At the r2SCAN level, PtRb₂BrCl₂I (Amm2, No. 38) shows a unit-cell volume of 500.9 Å³ and a number of formula units Z of 2.